DFT results

r2SCAN with HSE06 band edges gives an Inᵢ center in rhombohedral MoIn₆O₁₂ [No. 148] (remark: further charges may be stable) a zero-phonon transition energy for hole capture by the q = +2 defect of 2.68 eV, a lattice reorganization energy λ (h⁺ capture, initial q = +2) of 0.89 eV, an average phonon energy for hole capture in charge state +2 of 66 meV, a classical barrier ΔE_b for non-radiative hole capture in the +2 charge state of 0.90 eV, a peak emission energy E_em for hole capture at charge +2 (if radiative) of 1.79 eV and a PL FWHM (300 K, hole capture, initial charge +2) of 0.62 eV. r2SCAN with HSE06 band edges predicts that a vanadium substitutional on Mg in trigonal ZnMgSeS [No. 156] has a zero-phonon transition energy for hole capture by the q = 0 defect of 1.91 eV, a lattice reorganization energy λ (h⁺ capture, initial q = 0) of 0.55 eV, an average phonon energy for hole capture in charge state 0 of 28 meV, a lower bound on the HR factor for hole capture at charge 0 of 19.7, a classical barrier ΔE_b for non-radiative hole capture in the 0 charge state of 0.85 eV and a peak emission energy E_em for hole capture at charge 0 (if radiative) of 1.36 eV. r2SCAN with HSE06 band edges predicts that F on O's site in Bi2(SeO3)3 [P21/c] (site 4e at 0.06 0.05 0.43) has a zero-phonon transition energy for hole capture by the q = 0 defect of 2.54 eV, a lattice reorganization energy λ (h⁺ capture, initial q = 0) of 1.61 eV, an average phonon energy for hole capture in charge state 0 of 37 meV, a lower bound on the HR factor for hole capture at charge 0 of 43.8, a classical barrier ΔE_b for non-radiative hole capture in the 0 charge state of 0.14 eV and a peak emission energy E_em for hole capture at charge 0 (if radiative) of 0.94 eV. r2SCAN with HSE06 band edges gives Fe on Ga's site in InGaN2 [I-42d] a ZPL position for electron capture by a center of charge +1 of 0.86 eV. r2SCAN with HSE06 band edges gives an In(Ge) center in type-II clathrate germanium [No. 227] (site 96g at 0.07 0.07 0.37) a ZPL position for electron capture by a center of charge 0 of 0.81 eV, a Franck-Condon shift d_FC for capture of an electron by a center of charge 0 of 0.10 eV, an average phonon energy ⟨ħω⟩ for electron trapping at a defect of charge 0 of 22 meV, a Huang–Rhys factor S (lower bound, electron capture, q = 0) of 4.4, a classical barrier height E_b for radiationless electron capture at defect charge 0 of 1.31 eV and an emission maximum assuming radiative electron capture by a center of charge 0 of 0.71 eV. r2SCAN+rVV10 with HSE06 band edges gives a V(F) center in monoclinic GaIn₂F₅ [No. 15] (site 8f at 0.06 0.31 0.16) a zero-phonon transition energy for hole capture by the q = -1 defect of 1.58 eV, a lattice reorganization energy λ (h⁺ capture, initial q = -1) of 1.12 eV, an average phonon energy for hole capture in charge state -1 of 27 meV, a lower bound on the HR factor for hole capture at charge -1 of 40.8 and a classical barrier ΔE_b for non-radiative hole capture in the -1 charge state of 0.05 eV. r2SCAN with HSE06 band edges predicts that a Na(K) center in alpha-potassium bifluoride has a ZPL position for electron capture by a center of charge +1 of 6.64 eV, a Franck-Condon shift d_FC for capture of an electron by a center of charge +1 of 3.53 eV, an average phonon energy ⟨ħω⟩ for electron trapping at a defect of charge +1 of 70 meV, a Huang–Rhys factor S (lower bound, electron capture, q = +1) of 50.7, a classical barrier height E_b for radiationless electron capture at defect charge +1 of 0.69 eV and an emission maximum assuming radiative electron capture by a center of charge +1 of 3.11 eV. r2SCAN with HSE06 band edges predicts that interstitial As in ZrO2 [Pca21] (remark: further charges may be stable) has a ZPL position for electron capture by a center of charge +2 of 2.87 eV, a Franck-Condon shift d_FC for capture of an electron by a center of charge +2 of 1.12 eV, an emission maximum assuming radiative electron capture by a center of charge +2 of 1.75 eV and a full width at half maximum of the emission band at 300 K for electron capture at charge +2 of 0.67 eV. r2SCAN+rVV10 with HSE06 band edges gives a V(H) center in monoclinic C₄H₅AgN₂ [No. 14] (site 4e at 0.16 0.48 0.11) a zero-phonon transition energy for hole capture by the q = -1 defect of 3.27 eV, a lattice reorganization energy λ (h⁺ capture, initial q = -1) of 0.33 eV, an average phonon energy for hole capture in charge state -1 of 91 meV, a classical barrier ΔE_b for non-radiative hole capture in the -1 charge state of 6.59 eV, a peak emission energy E_em for hole capture at charge -1 (if radiative) of 2.94 eV and a PL FWHM (300 K, hole capture, initial charge -1) of 0.42 eV. r2SCAN with HSE06 band edges predicts that an O(As) center in tetragonal CdMgSi₂As₄ [No. 82] has a ZPL position for electron capture by a center of charge 0 of 0.94 eV, a Franck-Condon shift d_FC for capture of an electron by a center of charge 0 of 0.61 eV, an average phonon energy ⟨ħω⟩ for electron trapping at a defect of charge 0 of 26 meV and a classical barrier height E_b for radiationless electron capture at defect charge 0 of 0.04 eV. r2SCAN+rVV10 with HSE06 band edges gives a Li(Mg) center in orthorhombic ordered Mg₀.₅Zn₀.₅Se [No. 31] (remark: further charges may be stable) a ZPL position for electron capture by a center of charge 0 of 2.45 eV, a Franck-Condon shift d_FC for capture of an electron by a center of charge 0 of 0.52 eV, an average phonon energy ⟨ħω⟩ for electron trapping at a defect of charge 0 of 28 meV, a Huang–Rhys factor S (lower bound, electron capture, q = 0) of 18.4, a classical barrier height E_b for radiationless electron capture at defect charge 0 of 1.81 eV and an emission maximum assuming radiative electron capture by a center of charge 0 of 1.93 eV. r2SCAN with HSE06 band edges gives a P(Ga) center in rhombohedral ordered Ga₀.₅Al₀.₅P [No. 160] a zero-phonon transition energy for hole capture by the q = +1 defect of 1.13 eV, a lattice reorganization energy λ (h⁺ capture, initial q = +1) of 0.29 eV, an average phonon energy for hole capture in charge state +1 of 37 meV, a lower bound on the HR factor for hole capture at charge +1 of 7.8, a classical barrier ΔE_b for non-radiative hole capture in the +1 charge state of 0.62 eV and a peak emission energy E_em for hole capture at charge +1 (if radiative) of 0.85 eV.